NiThTe (Pnma) / r2SCAN+rVV10 / total magnetic moment 0.00 μB per formula unit
Cu2SiTe2S (Cmc21) / DFT (r2SCAN) / total magnetic moment 0.00 μB per formula unit
graphitic BC₃ (P6/mmm) / r2SCAN+rVV10 / total magnetic moment 0.00 μB per formula unit
Sc2Co2Zn (Immm) / DFT (r2SCAN) / total magnetic moment 0.00 μB per formula unit